Mg3InGa7 (Cmcm) by r²SCAN -> unscreened plasma frequency 4.61 eV, RMS Fermi velocity 7.72 ×10⁵ m/s, ρλ 19.0 ×10⁻¹⁶ Ω m², smallest intraband plasma frequency 3.47 eV, largest principal value of ω_p 5.52 eV, electrical resistivity times electron mean free path (ρ·λ) for transport along the best axis 13.6 ×10⁻¹⁶ Ω m²
Heusler Fe₂VGa by r²SCAN -> unscreened plasma frequency 3.12 eV, RMS Fermi velocity 3.63 ×10⁵ m/s, ρλ 19.4 ×10⁻¹⁶ Ω m²
Zr2V2FeCo (Amm2) by r²SCAN -> unscreened plasma frequency 1.36 eV, RMS Fermi velocity 1.14 ×10⁵ m/s, ρλ 33.4 ×10⁻¹⁶ Ω m², smallest intraband plasma frequency 1.12 eV, largest principal value of ω_p 1.60 eV, electrical resistivity times electron mean free path (ρ·λ) for transport along the best axis 26.7 ×10⁻¹⁶ Ω m²
Pd₁₄AuTe (No. 38) by r²SCAN -> unscreened plasma frequency 2.83 eV, RMS Fermi velocity 2.03 ×10⁵ m/s, ρλ 15.2 ×10⁻¹⁶ Ω m², smallest intraband plasma frequency 2.22 eV, largest principal value of ω_p 3.13 eV, electrical resistivity times electron mean free path (ρ·λ) for transport along the best axis 13.4 ×10⁻¹⁶ Ω m²